DFT results

Q: What does r2SCAN meta-GGA give for tetragonal Al1 La2 Pt3 Sn4 (P-4m2, no. 115)?
A: The lightness (L*) is 76, the CIE a* is 0.00, the CIELAB b* (+ yellow, − blue) is 0.00 and the C*_ab is 0.00.